P-4m2 AlInP2(112) [zincblende (110)] on P-4m2 InGaAs2(100) [zincblende (110)], fit 4 by DFT-HSE06 (remark: not checked against measurements) -> ΔE_v (AlInP2 relative to InGaAs2) -0.82 eV, ΔE_c (AlInP2 relative to InGaAs2) 0.78 eV
tetragonal AgGaSe2 (110)/tetragonal AgAlSe2 (110) junction, fit 3 by DFT-HSE06 (remark: this method missed its lab check) -> ΔE_v (AgGaSe2 relative to AgAlSe2) 0.28 eV, ΔE_c (AgGaSe2 relative to AgAlSe2) -0.63 eV